Calculated properties

Calculations on RbOH·3H2O (space group P2_1/c, no. 14) with r²SCAN+rVV10 yield a volume of the conventional unit cell (Z = 4) of 458.9 Å³.

With r²SCAN+U, we obtain for the barium calcium copper oxide Ba2CaCu3O6 (space group P4/mmm, no. 123) a volume of the conventional unit cell of 178.2 Å³ and a number of atoms in the cell of 12.

Calculations on the rubidium potassium scandium telluride RbK2Sc9Te12 (space group P-31m, no. 162) with r²SCAN+rVV10 yield a volume of the conventional unit cell of 698.4 Å³, a number of atoms in the cell of 24 and a volume per atom of 29.10 Å³.

With DFT (PBEsol), we obtain for rock-salt YS (space group Fm-3m) a volume of the conventional unit cell of 162.2 Å³ and a number of formula units Z of 4.

Calculations on the yttrium phosphide YP (space group Fm-3m, no. 225) with DFT (PBE) yield a volume of the conventional unit cell of 183.0 Å³ and a number of atoms in the cell of 8.

Calculations on the Sr-Mg-Zn compound Sr2Mg3Zn4 (space group Cmce, no. 64) with r2SCAN meta-GGA yield a volume of the conventional unit cell (36 atoms) of 850.3 Å³ and a volume per atom of 23.62 Å³.

Calculations on Pb2SSe2Sn2Te (space group Pmmm, no. 47) with DFT (PBEsol) yield a volume of the conventional unit cell of 223.1 Å³ and a number of formula units Z of 1.

Calculations on GeNb2Si7W2 (space group P4mm, no. 99) with DFT-LDA yield a volume of the conventional unit cell of 167.7 Å³ and a number of atoms in the cell of 12.

Calculations on AlAsGaP (space group I2_12_12_1, no. 24) with PW91 yield a volume of the conventional unit cell of 357.0 Å³ and a number of formula units Z of 4.

Calculations on Zr4PdAg (space group I422) with r2SCAN meta-GGA yield a volume of the conventional unit cell of 248.1 Å³ and a number of formula units Z of 2.

With r²SCAN-L, we obtain for the Sr-Mg-Al compound Sr2MgAl (space group P4mm, no. 99) a volume of the conventional unit cell of 137.0 Å³ and a number of atoms in the cell of 4.

With r²SCAN+rVV10, we obtain for defect chalcopyrite HgIn2Te4 a volume of the conventional unit cell (Z = 2) of 492.0 Å³ and a volume per atom of 35.14 Å³.